Calculations on FeMgO8P2Sr [P-1, no. 2] with hybrid DFT (HSE06) yield a sizes of the largest moments within atomic spheres (Fe) of 3.40 μB.
Calculations on TmCrB4 [Pbam] with Boltzmann equation in r²SCAN yield a share of the lattice thermal conductivity that is tunnelling between modes at 300 K by the Boltzmann equation in r2SCAN of 0.60 % and a mean width of the phonons, as a share of their frequency, at 300 K by the Boltzmann equation in r2SCAN of 0.34 %.
Calculations on As4Cu3Mg3 [P-43m, no. 215] with DFT-LDA (remark: doubtful: it includes the strain energy of another functional's geometry) yield a formation energy of -0.12 eV/atom.
With HSE06 with spin–orbit coupling, we obtain for hole transport in Cd2K2O3 [P2_1/c, no. 14] a Seebeck coefficient at 600 K (doping 1e+18 per cm³) of 702 μV/K, a Seebeck coefficient at 600 K (doping 1e+19 per cm³) of 504 μV/K, a Seebeck coefficient at 600 K (doping 1e+20 per cm³) of 313 μV/K and a Seebeck coefficient at 600 K (doping 1e+21 per cm³) of 147 μV/K.
Calculations on C17H17N3O3 [P-1] with r²SCAN+rVV10 yield an electrons per atom (filled shells, N 2p) of 3.7 and a band centre from the valence band top (filled shells, N 2p) of -4.27 eV.
With DFT (r2SCAN), we obtain for Ti3In2Ga [Cmmm] a net magnetic moment of 0.00 μB/atom.
Calculations on Pt2Se10Zr3 [C2/m, no. 12] with rev-vdW-DF2 yield a volume of 24.1 Å³/atom.
With DFT (r2SCAN), we obtain for Co2HfIr2TaZn2 [P-4m2, no. 115] a field gradient Vzz (Ta) of 0.22 ×10²¹ V/m², a quadrupole coupling size (Ta) of 17.2 MHz, a highest NQR line (Ta) of 3.62 MHz and a field gradient Vzz (Co) of -0.67 ×10²¹ V/m².
Calculations on N3Sr2V [C2/c, no. 15] with DFT (r2SCAN) yield a mean phonon frequency (Sr) of 132 cm-1, a mean phonon frequency (V) of 397 cm-1 and a mean phonon frequency (N) of 450 cm-1.
Calculations on RhZn2Zr3 [P4/mmm, no. 123] with DFT (r2SCAN) yield a field gradient Vzz (Rh) of -6.63 ×10²¹ V/m², a field gradient's asymmetry (Rh) of 0.00, a field gradient Vzz (Zn) of 0.73 ×10²¹ V/m², a field gradient's asymmetry (Zn) of 0.00, a quadrupole coupling size (Zn) of 2.16 MHz and a highest NQR line (Zn) of 0.647 MHz.
With DFT (r2SCAN), we obtain for the (10-14) surface of Pt3B2 [R-3c] a work function of 5.07 eV.
With r²SCAN with spin–orbit coupling, we obtain for electrons in Ca3Ga3SbSi2O14 [P321] a Seebeck coefficient at 600 K (doping 1e+18 per cm³) of -485 μV/K, a Seebeck coefficient at 600 K (doping 1e+19 per cm³) of -289 μV/K and a Seebeck coefficient at 600 K (doping 1e+20 per cm³) of -118 μV/K.
With hybrid DFT (HSE06), we obtain for Au2HfMg [P4/mmm, no. 123] a volume of 18.6 Å³/atom.
Calculations on a nitrogen vacancy defect in BaN10Si7 [Pc, no. 7] (site 2a at 0.22 0.16 0.34, in the growth that favours it most) with r²SCAN with HSE06 band edges (remark: further charges may be stable) yield a formation energy with Fermi level in mid gap of 2.13 eV.
Calculations on hafnium digermanide [Fddd, no. 70] (on the lattice of TiGe2) with DFT (PBEsol) yield a lowest optical phonon at the zone centre (negative if imaginary) of 112.7 cm⁻¹.
Calculations on H4Na2Pt [I4/mmm, no. 139] with DFT (r2SCAN) yield a thermal pressure at 300 K (a) of 2.6 MPa/K, a thermal pressure at 300 K (b) of 2.6 MPa/K and a thermal pressure at 300 K (c) of 3.1 MPa/K.